Within r²SCAN+rVV10, KLiTeCl6 (P312) is found to have a hole effective mass m_h* in the (001) plane of 16 m0 and a c-axis hole mass m_h,c of 9.0 m0.
BaCa2SbP (P4mm) (T = 300 K) was studied in r²SCAN+rVV10, where its lattice thermal conductivity κ_L equals 2.6 W m-1 K-1, its isotopically pure lattice thermal conductivity equals 2.6 W m-1 K-1, its κ_L at 100 nm grain size equals 1.8 W m-1 K-1, its thermal diffusivity due to phonons equals 2.5 mm²/s, its C_V equals 1.04 MJ/(m³ K) and its heat-capacity-weighted anharmonic linewidth (% of frequency) equals 2.2.
Within DFT-r2SCAN, La3Ru2Ag (P4/mmm) is found to have an atomic volume of 24.1 Å³ per atom.
Within r²SCAN+rVV10, the 119Sn Mössbauer spectrum of AuSn2As3 (Cc) is found to have a ⟨δ⟩ relative to CaSnO3 or SnO2 of 2.04 mm/s.